According to DFT-r2SCAN, Ca2HfZrN4 [P2/m] has a dominant Raman mode frequency of 624 cm⁻¹, a percentage of the total Raman spectral area in the strongest line of 76, an absolute Raman efficiency of the dominant peak of 990 ×10⁻⁹ per cm per sr, a total Raman scattering efficiency S of 1300 ×10⁻⁹ per cm per sr and a directionally averaged high-frequency permittivity of 8.35.
According to r²SCAN+rVV10 and r²SCAN, defect chalcopyrite mercury indium selenide has a dominant Raman mode frequency of 133 cm⁻¹, a percentage of the total Raman spectral area in the strongest line of 65, an absolute Raman efficiency of the dominant peak of 8000 ×10⁻⁹ per cm per sr, a total Raman scattering efficiency S of 12000 ×10⁻⁹ per cm per sr and a directionally averaged high-frequency permittivity of 7.70.
At the DFT-r2SCAN level, Ca2NNbO3 [Cmc21] shows a dominant Raman mode frequency of 381 cm⁻¹, a percentage of the total Raman spectral area in the strongest line of 23, an absolute Raman efficiency of the dominant peak of 440 ×10⁻⁹ per cm per sr, a total Raman scattering efficiency S of 1900 ×10⁻⁹ per cm per sr and a directionally averaged high-frequency permittivity of 4.46.
At the r²SCAN+rVV10 and r²SCAN level, In7S10 [R32] shows a dominant Raman mode frequency of 229 cm⁻¹, a percentage of the total Raman spectral area in the strongest line of 15, an absolute Raman efficiency of the dominant peak of 740 ×10⁻⁹ per cm per sr, a total Raman scattering efficiency S of 4800 ×10⁻⁹ per cm per sr and a directionally averaged high-frequency permittivity of 5.43.